Computed values

Within r2SCAN+U, Ba2YMn2F11 (P32) is found to have a mean Bader effective charge QB of Ba of 1.75 e, a mean Bader effective charge QB of Y of 2.39 e, a mean Bader effective charge QB of Mn of 1.63 e and a mean Bader effective charge QB of F of -0.83 e.
Within r²SCAN, trigonal AsCaIrO6 (P-31c, No. 163) is found to have a mean Bader effective charge QB of Ca of 1.68 e, a mean Bader effective charge QB of Ir of 2.07 e, a mean Bader effective charge QB of As of 2.81 e and a mean Bader effective charge QB of O of -1.09 e.
triclinic C10H9CuN3O6PV (P-1, No. 2) was studied in r2SCAN+rVV10, where its mean Bader effective charge QB of Cu equals 1.23 e, its mean Bader effective charge QB of V equals 2.24 e, its mean Bader effective charge QB of C equals 0.30 e, its mean Bader effective charge QB of P equals 3.86 e, its mean Bader effective charge QB of O equals -1.28 e and its mean Bader effective charge QB of N equals -1.33 e.
monoclinic C16H13ClO2 (P2_1, No. 4) was studied in r2SCAN+rVV10, where its mean Bader effective charge QB of C equals 0.11 e, its mean Bader effective charge QB of H equals 0.07 e, its mean Bader effective charge QB of O equals -1.18 e and its mean Bader effective charge QB of Cl equals -0.27 e.
Within r2SCAN+U, orthorhombic Co2La3O12SrTi2 (C222, No. 21) is found to have a mean Bader effective charge QB of Sr of 1.63 e, a mean Bader effective charge QB of La of 2.17 e, a mean Bader effective charge QB of Co of 1.59 e, a mean Bader effective charge QB of Ti of 2.35 e and a mean Bader effective charge QB of O of -1.33 e.
TlTiVF6 (C2/c) was studied in r2SCAN+U, where its mean Bader effective charge QB of Tl equals 0.93 e, its mean Bader effective charge QB of Ti equals 2.20 e, its mean Bader effective charge QB of V equals 1.62 e and its mean Bader effective charge QB of F equals -0.79 e.
Within r2SCAN+rVV10, Cs2ScInI6 (Fm-3m) is found to have a mean Bader effective charge QB of Cs of 0.87 e, a mean Bader effective charge QB of Sc of 1.79 e, a mean Bader effective charge QB of In of 0.67 e and a mean Bader effective charge QB of I of -0.70 e.
monoclinic CK3O7PSr (P2_1/m, No. 11) was studied in r²SCAN, where its mean Bader effective charge QB of K equals 0.87 e, its mean Bader effective charge QB of Sr equals 1.67 e, its mean Bader effective charge QB of C equals 2.32 e, its mean Bader effective charge QB of P equals 3.85 e and its mean Bader effective charge QB of O equals -1.49 e.